DFT results

C8H24Cl4N2Pb [Cmc2_1] by r2SCAN+rVV10 -> average second-order on-site IFC of N atoms 970 N/m, average second-order on-site IFC of H atoms 232 N/m, average second-order on-site IFC of Pb atoms 74 N/m, average second-order on-site IFC of C atoms 818 N/m, average second-order on-site IFC of Cl atoms 38 N/m
2H-molybdenum diselenide by r2SCAN+rVV10 -> average second-order on-site IFC of Mo atoms 353 N/m, average second-order on-site IFC of Se atoms 188 N/m
orthorhombic CrVO4 [Cmcm] by r2SCAN+U -> average second-order on-site IFC of Cr atoms 322 N/m, average second-order on-site IFC of V atoms 765 N/m, average second-order on-site IFC of O atoms 262 N/m
lithium arsenate [Pmn2_1] by r2SCAN meta-GGA -> average second-order on-site IFC of Li atoms 79 N/m, average second-order on-site IFC of As atoms 820 N/m, average second-order on-site IFC of O atoms 264 N/m
PaTiI6 [P-31m] by r2SCAN+U+rVV10 -> average second-order on-site IFC of Pa atoms 169 N/m, average second-order on-site IFC of Ti atoms 87 N/m, average second-order on-site IFC of I atoms 59 N/m
Li3NbO4 [I-43m] by r2SCAN meta-GGA -> average second-order on-site IFC of Li atoms 55 N/m, average second-order on-site IFC of Nb atoms 582 N/m, average second-order on-site IFC of O atoms 212 N/m
Nb7B4C4 [Immm] by r2SCAN meta-GGA -> average second-order on-site IFC of Nb atoms 292 N/m, average second-order on-site IFC of B atoms 229 N/m, average second-order on-site IFC of C atoms 251 N/m
SrMgO2 [Pnma] by r2SCAN meta-GGA -> average second-order on-site IFC of Sr atoms 134 N/m, average second-order on-site IFC of Mg atoms 214 N/m, average second-order on-site IFC of O atoms 152 N/m
BiSF [Pnma] by r2SCAN+rVV10 -> average second-order on-site IFC of Bi atoms 110 N/m, average second-order on-site IFC of S atoms 108 N/m, average second-order on-site IFC of F atoms 56 N/m
KH4C2PO6 [P21] by r2SCAN meta-GGA -> average second-order on-site IFC of K atoms 38 N/m, average second-order on-site IFC of H atoms 201 N/m, average second-order on-site IFC of C atoms 858 N/m, average second-order on-site IFC of P atoms 1051 N/m, average second-order on-site IFC of O atoms 424 N/m
YAgTe2O8 [I-4] by r2SCAN meta-GGA -> average second-order on-site IFC of Ag atoms 70 N/m, average second-order on-site IFC of Y atoms 173 N/m, average second-order on-site IFC of Te atoms 735 N/m, average second-order on-site IFC of O atoms 216 N/m
LaZrSbO6 [P312] by r2SCAN meta-GGA -> average second-order on-site IFC of La atoms 142 N/m, average second-order on-site IFC of Zr atoms 359 N/m, average second-order on-site IFC of Sb atoms 583 N/m, average second-order on-site IFC of O atoms 197 N/m
MgCu4Sn-type YMgNi4 by r2SCAN meta-GGA -> average second-order on-site IFC of Y atoms 146 N/m, average second-order on-site IFC of Mg atoms 84 N/m, average second-order on-site IFC of Ni atoms 126 N/m
InGeTe3 [R-3] by r2SCAN+rVV10 -> average second-order on-site IFC of In atoms 70 N/m, average second-order on-site IFC of Ge atoms 184 N/m, average second-order on-site IFC of Te atoms 90 N/m
Nd3Sb5O12 [I-43m] by r2SCAN meta-GGA -> average second-order on-site IFC of Nd atoms 224 N/m, average second-order on-site IFC of Sb atoms 308 N/m, average second-order on-site IFC of O atoms 176 N/m
BiSnSbO6 [P-31c] by r2SCAN meta-GGA -> average second-order on-site IFC of Bi atoms 136 N/m, average second-order on-site IFC of Sn atoms 431 N/m, average second-order on-site IFC of Sb atoms 573 N/m, average second-order on-site IFC of O atoms 205 N/m